Computed values

| Formula | Space group | Case | Theory | Frequency below which heat is carried in 100 nm grains (50%) [cm-1] | Frequency below which heat is carried in 100 nm grains (90%) [cm-1] |
|---|---|---|---|---|---|
| AgLaTe2 | P2_1/c, #14 | at a temperature of 300 K | r2SCAN+rVV10 | 29 | 96 |
| Ba2YAuO6 | Fm-3m | at 300 K | DFT-r2SCAN | 106 | 284 |